Calculated properties

YCuAl3 (No. 107)
functional: r²SCAN
reflectance (450 nm): 57 %
reflectance (550 nm): 58 %
reflectance (633 nm): 59 %
reflectance (650 nm): 58 %

PtAsSe (No. 198)
functional: r²SCAN
reflectance (450 nm): 46 %
reflectance (550 nm): 43 %
reflectance (633 nm): 35 %
reflectance (650 nm): 35 %

Co2MnSi (P4/mmm)
functional: r²SCAN
reflectance (450 nm): 51 %
reflectance (550 nm): 47 %
reflectance (633 nm): 44 %
reflectance (650 nm): 43 %

La2Pt3Al4Si2 (No. 65)
functional: r²SCAN
reflectance (450 nm): 42 %
reflectance (550 nm): 49 %
reflectance (633 nm): 55 %
reflectance (650 nm): 55 %

Tm4RhIn (No. 216)
functional: r²SCAN
reflectance (450 nm): 56 %
reflectance (550 nm): 47 %
reflectance (633 nm): 50 %
reflectance (650 nm): 52 %

Mg2Ir5GeB2 (No. 127)
functional: r²SCAN
reflectance (450 nm): 48 %
reflectance (550 nm): 44 %
reflectance (633 nm): 44 %
reflectance (650 nm): 43 %

CaScAu2Ga2 (P-3m1)
functional: r²SCAN
reflectance (450 nm): 43 %
reflectance (550 nm): 51 %
reflectance (633 nm): 51 %
reflectance (650 nm): 50 %

Ni5Cu (No. 65)
functional: r²SCAN
reflectance (450 nm): 64 %
reflectance (550 nm): 67 %
reflectance (633 nm): 70 %
reflectance (650 nm): 70 %

YMgAl3 (No. 63)
functional: r²SCAN
reflectance (450 nm): 66 %
reflectance (550 nm): 63 %
reflectance (633 nm): 58 %
reflectance (650 nm): 58 %

RbMg4Mn6O15 (No. 229)
functional: r2SCAN+U
reflectance (450 nm): 16 %
reflectance (550 nm): 10 %
reflectance (633 nm): 7 %
reflectance (650 nm): 7 %

MnFeIrAl (No. 216)
functional: r²SCAN
reflectance (450 nm): 54 %
reflectance (550 nm): 50 %
reflectance (633 nm): 51 %
reflectance (650 nm): 51 %

MgRh2Ga (P4/mmm)
functional: r²SCAN
reflectance (450 nm): 51 %
reflectance (550 nm): 50 %
reflectance (633 nm): 53 %
reflectance (650 nm): 53 %